DFT results

Formula & Space group & System & observed & Functional & Remark & Result \\
\hline
Hf3Zr9O4 & R32 & F substituting for O (next to 3 Hf and 3 Zr), 1 in 8 & - & DFT-r2SCAN & - & lattice parameter along the a axis 5.646 Å; unit cell dimension c 31.09 Å; mean dopant–neighbour distance over the 6 closest atoms 2.343 Å; ΔV/V (per-atom volumes) 0.657 % \\
Sn₃SSeTe & C2/m, no. 12 & C2 ordering, 57% unlike pairs & - & optB88-vdW & doubtful: the cell's symmetry or starting geometry may have kept it from a lower structure & total-energy difference E − E(ordered Imm2) 0.363 meV per atom \\
film of Mg₃Sb₂(0001) (P-3m1) on Ge(111) (Fd-3m) & - & - & - & r2SCAN+rVV10 with HSE06 band edges & - & valence band discontinuity ΔE_v (positive if higher in Mg₃Sb₂) -0.173 eV; conduction band discontinuity ΔE_c (positive if higher in Mg₃Sb₂) -0.326 eV \\
Sc₄RhZn₂Al & R-3m, no. 166 & - & - & DFT-r2SCAN & metallic, and in good metals electrons carry most of the heat & ratio of bulk to shear moduli (K/G) 2.11; speed of longitudinal sound waves 5.54 km/s; transverse sound velocity 2.98 km/s; average sound speed v_avg 3.33 km/s; characteristic Debye temperature Θ 377 K; minimum lattice thermal conductivity κ_min 0.93 W m-1 K-1 \\
EuCuTeF & P4/nmm & - & - & DFT-r2SCAN & - & magnetic moment at the Eu site 6.76 μ_B \\
HfFeSi & P-62m & - & - & DFT-r2SCAN & - & d ln M/d ln V 2.06; K 156 GPa \\
2H delafossite CuAlO₂ & - & hole-type charge carriers & - & PBEsol on HSE06 bands & - & carrier drift mobility (300 K) 8.8 cm² V⁻¹ s⁻¹; 300 K thermoelectric weighted mobility (μ_W) 920 cm² V⁻¹ s⁻¹; D(300 K) 0.23 cm²/s; transport lifetime τ_tr at room temperature 15 fs; acoustic phonon contribution to resistivity (to the nearest 5%) 25; m*_cond(300 K) 3.0 m_0 \\
Ca₃Cu₄Sn₄ & C2/m, no. 12 & - & - & DFT-r2SCAN & - & wavelength of the reflectance dip 400 nm; reflectance at the dip minimum 39 % \\
Ca₂MnGaS₅ & Cmc2₁, no. 36 & - & - & DFT-r2SCAN & - & formation energy per atom -1.5 eV atom⁻¹ \\
In3SeF7 & P3m1 & - & - & r2SCAN+rVV10 and r2SCAN & - & electron Fröhlich coupling constant 3.14; stabilisation energy of the electron polaron 119 meV; e⁻ polaron eff. mass 1.1 m_0; average LO phonon energy 36 meV \\
SrIn₂UCl₈ & Pmmm, no. 47 & - & - & r2SCAN+rVV10 & - & U-site μ_spin magnitude (incl. SOC) 1.82 μ_B; total m_s (with SOC) 1.91 μB per formula unit \\
X1-Gd₂SiO₅ & - & - & density 6.71 g/cm³ & DFT-r2SCAN & - & shear modulus G 57.7 GPa; Young's modulus E 152 GPa; Poisson's ratio ν 0.32; calculated density 6.77 g/cc; K 133 GPa; universal anisotropy index A^U 1.3 \\
HfTaSe₃Te & P3m1, no. 156 & substitutional Sb on the Te site (Sb_Te), substitution level 1/4 & - & vdW-DF3-opt2 & - & density of states N(E) averaged over approximately E_F ± 0.4 eV 0.375 states/eV per atom \\
Y₃Au₄Al₄ & Immm, no. 71 & - & - & DFT-r2SCAN & - & electronic DOS at the Fermi energy 0.50 per eV per atom \\
PbCd₅Se₆ & C2/m, no. 12 & - & - & DFT-PBEsol & - & lowest zone-center optical phonon frequency (negative if imaginary) 54.46 1/cm \\
O'3-NaNiO₂ & - & - & - & DFT-PBEsol & - & formation energy per atom -1.2 eV atom⁻¹ \\